Calculations on Al2Ga2N3Sb (Amm2) with r²SCAN (remark: doubtful) yield a density of states within about 0.2 eV of the Fermi level of 0.235 states/eV per atom.
With LDA, we obtain for AgLi (Fd-3m) a density of states within about 0.2 eV of the Fermi level of 0.319 states/eV per atom.
Calculations on the (10-10) face of In3FeSc3Ge2 (P-62m) (d_slab = 18.3 Å) with r²SCAN yield a density of states within about 0.2 eV of the Fermi level of 0.459 states/eV per atom.
Calculations on SnAg4 (R-3m) with GGA-PBEsol yield a density of states within about 0.2 eV of the Fermi level of 0.271 states/eV per atom.